Computed values

* trigonal InAlWO6 (P-31c, #163): r2SCAN energy above the ground-state hull 12 meV per atom, crystal binding energy relative to isolated atoms 5.89 eV per atom, ρ$_{calc}$ 7.09 g cm⁻³, DFT+SOC formation energy -2.442 eV per atom
* Rb2NpF7 (C2/c): r2SCAN energy above the ground-state hull 0.0 meV per atom, crystal binding energy relative to isolated atoms 4.67 eV per atom, ρ$_{calc}$ 5.53 g cm⁻³, DFT+SOC formation energy -3.481 eV per atom